Simulation summary

With r2SCAN meta-GGA, we obtain for Zn2PbBaF8 [I-4, No. 82] a zinc 3d occupation number per atom of 9.9, a normalized first moment of the occupied Zn 3d projected density of states about the VBM of -3.27 eV, a fluorine 2p occupation number per atom of 5.8 and a normalized first moment of the occupied F 2p projected density of states about the VBM of -2.47 eV.
With r2SCAN meta-GGA, we obtain for La6Si11 [P21/c, No. 14] a lanthanum 5d occupation number per atom of 2.3, a centre of gravity of the occupied La 5d states with respect to the Fermi energy of -2.62 eV, a lanthanum 4f occupation number per atom of 0.2, a centre of gravity of the occupied La 4f states with respect to the Fermi energy of -1.76 eV, a silicon 3p occupation number per atom of 2.8 and a centre of gravity of the occupied Si 3p states with respect to the Fermi energy of -3.49 eV.
With r2SCAN meta-GGA, we obtain for antiperovskite Mg3SbN an antimony 5s occupation number per atom of 1.8, a normalized first moment of the occupied Sb 5s projected density of states about the VBM of -9.33 eV, an antimony 5p occupation number per atom of 5.0, a normalized first moment of the occupied Sb 5p projected density of states about the VBM of -2.39 eV, a nitrogen 2p occupation number per atom of 5.0 and a normalized first moment of the occupied N 2p projected density of states about the VBM of -2.94 eV.
Calculations on BaNi [P63/mmc] with r2SCAN+rVV10 yield a barium 5p occupation number per atom of 6.0, a centre of gravity of the occupied Ba 5p states with respect to the Fermi energy of -14.01 eV, a nickel 3d occupation number per atom of 9.0 and a centre of gravity of the occupied Ni 3d states with respect to the Fermi energy of -1.72 eV.
With r2SCAN+rVV10, we obtain for GaIn2F5 [I4mm, No. 107] a gallium 4p occupation number per atom of 0.7, a normalized first moment of the occupied Ga 4p projected density of states about the VBM of -5.66 eV, a fluorine 2p occupation number per atom of 5.5 and a normalized first moment of the occupied F 2p projected density of states about the VBM of -4.73 eV.
Calculations on SnIn2BaBr6 [R3, No. 146] with r2SCAN+rVV10 yield a barium 5p occupation number per atom of 6.0, a normalized first moment of the occupied Ba 5p projected density of states about the VBM of -12.40 eV, an indium 5s occupation number per atom of 1.9, a normalized first moment of the occupied In 5s projected density of states about the VBM of -2.35 eV, an indium 5p occupation number per atom of 1.0 and a tin 5s occupation number per atom of 1.9.
With r2SCAN meta-GGA, we obtain for MnAu7In2Sb2 [I4/mmm] an indium 5p occupation number per atom of 1.9, a centre of gravity of the occupied In 5p states with respect to the Fermi energy of -3.23 eV, an antimony 5s occupation number per atom of 1.9, a centre of gravity of the occupied Sb 5s states with respect to the Fermi energy of -9.24 eV, an antimony 5p occupation number per atom of 3.3 and a centre of gravity of the occupied Sb 5p states with respect to the Fermi energy of -3.36 eV.
With r2SCAN+rVV10, we obtain for LaRaLiS3 [Pnma, No. 62] a lanthanum 5d occupation number per atom of 1.8, a lanthanum 4f occupation number per atom of 0.2, a normalized first moment of the occupied La 4f projected density of states about the VBM of -0.68 eV, a sulfur 3p occupation number per atom of 5.1 and a normalized first moment of the occupied S 3p projected density of states about the VBM of -1.12 eV.
Calculations on Bi10Se3 [R-3m, No. 166] with r2SCAN+rVV10 yield a bismuth 6s occupation number per atom of 1.9, a centre of gravity of the occupied Bi 6s states with respect to the Fermi energy of -10.89 eV, a bismuth 6p occupation number per atom of 2.9, a centre of gravity of the occupied Bi 6p states with respect to the Fermi energy of -2.83 eV, a selenium 4p occupation number per atom of 4.5 and a centre of gravity of the occupied Se 4p states with respect to the Fermi energy of -3.42 eV.
Calculations on OsPa3Cs2O12 [R-3m, No. 166] with r2SCAN meta-GGA yield an osmium 5d occupation number per atom of 4.7, a centre of gravity of the occupied Os 5d states with respect to the Fermi energy of -6.43 eV, an oxygen 2p occupation number per atom of 4.7 and a centre of gravity of the occupied O 2p states with respect to the Fermi energy of -3.23 eV.
Calculations on C12H30O24Sm2 [P-1, No. 2] with r2SCAN+rVV10 yield an oxygen 2p occupation number per atom of 4.8 and a normalized first moment of the occupied O 2p projected density of states about the VBM of -3.08 eV.
Calculations on C30H18CuN2O8Re2S10 [P-1, No. 2] with r2SCAN+rVV10 yield a sulfur 3p occupation number per atom of 3.7 and a normalized first moment of the occupied S 3p projected density of states about the VBM of -5.12 eV.
With r2SCAN+rVV10, we obtain for C11H7BF9N3 [P21] a nitrogen 2p occupation number per atom of 3.2, a normalized first moment of the occupied N 2p projected density of states about the VBM of -5.33 eV, a fluorine 2p occupation number per atom of 5.4 and a normalized first moment of the occupied F 2p projected density of states about the VBM of -4.86 eV.
Calculations on Cd2BiNaF8 [I4/mmm, No. 139] with r2SCAN meta-GGA yield a fluorine 2p occupation number per atom of 5.7 and a normalized first moment of the occupied F 2p projected density of states about the VBM of -2.54 eV.
Calculations on PaS2O8F [P-3m1, No. 164] with r2SCAN meta-GGA yield a protactinium 6d occupation number per atom of 1.5, a normalized first moment of the occupied Pa 6d projected density of states about the VBM of -5.53 eV, a protactinium 5f occupation number per atom of 1.4, a normalized first moment of the occupied Pa 5f projected density of states about the VBM of -3.13 eV, a sulfur 3p occupation number per atom of 1.2 and a normalized first moment of the occupied S 3p projected density of states about the VBM of -6.17 eV.
Calculations on MgAg2Au3 [Cmmm] with r2SCAN meta-GGA yield a silver 4d occupation number per atom of 9.9, a centre of gravity of the occupied Ag 4d states with respect to the Fermi energy of -4.74 eV, a gold 5d occupation number per atom of 9.8 and a centre of gravity of the occupied Au 5d states with respect to the Fermi energy of -4.64 eV.
Calculations on Zr2AgTl3Se6 [C2/m, No. 12] with r2SCAN+rVV10 yield a selenium 4p occupation number per atom of 4.6 and a normalized first moment of the occupied Se 4p projected density of states about the VBM of -3.04 eV.
Calculations on CuRhMg3 [Cmcm, No. 63] with r2SCAN meta-GGA yield a rhodium 4d occupation number per atom of 9.0, a centre of gravity of the occupied Rh 4d states with respect to the Fermi energy of -2.18 eV, a copper 3d occupation number per atom of 9.9 and a centre of gravity of the occupied Cu 3d states with respect to the Fermi energy of -3.20 eV.
Calculations on NiAs-type MnSe [P63/mmc] with r2SCAN meta-GGA yield a manganese 3d occupation number per atom of 5.4, a normalized first moment of the occupied Mn 3d projected density of states about the VBM of -3.21 eV, a selenium 4p occupation number per atom of 5.0 and a normalized first moment of the occupied Se 4p projected density of states about the VBM of -3.42 eV.
Calculations on C6H8CuIN2 [P21/c] with r2SCAN+rVV10 yield a nitrogen 2p occupation number per atom of 3.5, a normalized first moment of the occupied N 2p projected density of states about the VBM of -6.31 eV, a hydrogen 1s occupation number per atom of 0.6, a normalized first moment of the occupied H 1s projected density of states about the VBM of -7.18 eV, a copper 3d occupation number per atom of 9.8 and a normalized first moment of the occupied Cu 3d projected density of states about the VBM of -1.01 eV.
With r2SCAN meta-GGA, we obtain for ZnZr7 [Fm-3m, No. 225] a zirconium 4d occupation number per atom of 3.2, a centre of gravity of the occupied Zr 4d states with respect to the Fermi energy of -1.34 eV, a zinc 3d occupation number per atom of 9.9 and a centre of gravity of the occupied Zn 3d states with respect to the Fermi energy of -6.83 eV.
With r2SCAN meta-GGA, we obtain for Ag5Au2Ge [Pbam] a silver 4d occupation number per atom of 9.9, a centre of gravity of the occupied Ag 4d states with respect to the Fermi energy of -4.79 eV, a gold 5d occupation number per atom of 9.7, a centre of gravity of the occupied Au 5d states with respect to the Fermi energy of -4.54 eV, a germanium 4s occupation number per atom of 1.8 and a centre of gravity of the occupied Ge 4s states with respect to the Fermi energy of -8.28 eV.
With r2SCAN meta-GGA, we obtain for Sr2Pt3AgGe4 [P-4m2] a germanium 4p occupation number per atom of 3.1 and a centre of gravity of the occupied Ge 4p states with respect to the Fermi energy of -3.36 eV.
With r2SCAN meta-GGA, we obtain for CmSiBO5 [P31] a number of electrons in occupied 6d states per curium atom of 1.1, an occupied Cm 6d band center relative to the VBM of -3.43 eV, a number of electrons in occupied 5f states per curium atom of 7.1, an occupied Cm 5f band center relative to the VBM of -0.78 eV, a silicon 3p occupation number per atom of 0.9 and a normalized first moment of the occupied Si 3p projected density of states about the VBM of -4.71 eV.
Calculations on GdHF10B2 [P21/m, No. 11] with r2SCAN meta-GGA yield a hydrogen 1s occupation number per atom of 0.3, a normalized first moment of the occupied H 1s projected density of states about the VBM of -5.79 eV, a fluorine 2p occupation number per atom of 5.5 and a normalized first moment of the occupied F 2p projected density of states about the VBM of -2.11 eV.
Calculations on Ba3Sb2F [Cmcm, No. 63] with r2SCAN+rVV10 yield a barium 5p occupation number per atom of 6.0, a centre of gravity of the occupied Ba 5p states with respect to the Fermi energy of -13.54 eV, an antimony 5s occupation number per atom of 1.8, a centre of gravity of the occupied Sb 5s states with respect to the Fermi energy of -8.02 eV, an antimony 5p occupation number per atom of 4.6 and a centre of gravity of the occupied Sb 5p states with respect to the Fermi energy of -1.15 eV.
With r2SCAN meta-GGA, we obtain for Zn6Ni6Sc [Immm, No. 71] a scandium 3d occupation number per atom of 2.1, a centre of gravity of the occupied Sc 3d states with respect to the Fermi energy of -2.26 eV, a nickel 3d occupation number per atom of 9.0, a centre of gravity of the occupied Ni 3d states with respect to the Fermi energy of -1.79 eV, a zinc 3d occupation number per atom of 10 and a centre of gravity of the occupied Zn 3d states with respect to the Fermi energy of -7.35 eV.
With r2SCAN meta-GGA, we obtain for dicalcium diborate [P21/c, No. 14] a boron 2p occupation number per atom of 1.1, a normalized first moment of the occupied B 2p projected density of states about the VBM of -4.27 eV, an oxygen 2p occupation number per atom of 5.1 and a normalized first moment of the occupied O 2p projected density of states about the VBM of -2.47 eV.
With r2SCAN+rVV10, we obtain for C12H20N2O2S [P21, No. 4] a carbon 2p occupation number per atom of 2.8, a normalized first moment of the occupied C 2p projected density of states about the VBM of -4.46 eV, a hydrogen 1s occupation number per atom of 0.7, a normalized first moment of the occupied H 1s projected density of states about the VBM of -4.53 eV, an oxygen 2p occupation number per atom of 4.6 and a normalized first moment of the occupied O 2p projected density of states about the VBM of -3.42 eV.
Calculations on C11H12N4O [C2/c, No. 15] with r2SCAN+rVV10 yield a carbon 2p occupation number per atom of 2.7, a normalized first moment of the occupied C 2p projected density of states about the VBM of -4.62 eV, a hydrogen 1s occupation number per atom of 0.6, a normalized first moment of the occupied H 1s projected density of states about the VBM of -5.93 eV, an oxygen 2p occupation number per atom of 4.8 and a normalized first moment of the occupied O 2p projected density of states about the VBM of -2.01 eV.
Calculations on InZn2Ca4 [R-3m, No. 166] with r2SCAN meta-GGA yield a zinc 3d occupation number per atom of 10, a centre of gravity of the occupied Zn 3d states with respect to the Fermi energy of -7.38 eV, an indium 5s occupation number per atom of 1.7, a centre of gravity of the occupied In 5s states with respect to the Fermi energy of -5.37 eV, an indium 5p occupation number per atom of 3.7 and a centre of gravity of the occupied In 5p states with respect to the Fermi energy of -1.53 eV.
Calculations on Ba3Sb2O7 [I4/mmm, No. 139] with r2SCAN meta-GGA yield an oxygen 2p occupation number per atom of 5.1 and a centre of gravity of the occupied O 2p states with respect to the Fermi energy of -4.66 eV.